Simulation summary

Task: estimate the DFT-r2SCAN result for the Sr-Ca-Zn-Pb compound SrCa2Zn3Pb3 (space group P3m1, #156).
Answer: total magnetic moment 0.00 μB/formula unit

Q: What does DFT-PBEsol give for Ho2CF2 (space group P-3m1, #164) (remark: other calculations of this phase find no net moment)?
A: The magnetic moment per formula unit is 8.0 μB.

Task: estimate the DFT-r2SCAN result for NaB2CN (space group Pmma, #51).
Answer: net magnetic moment per f.u. 0.00 μ_B

Q: What does DFT-r2SCAN give for the potassium hafnium tantalum nitride KHf4Ta2N9 (space group P-1, #2)?
A: The net moment per formula unit is 0.00 μB.